Formula; Space group; Case; Theory; Direction-averaged hole mass mh (harmonic mean) [m₀]
AlGa2N3; I-4m2; on the lattice of In2AlN3; DFT (PBEsol); 0.274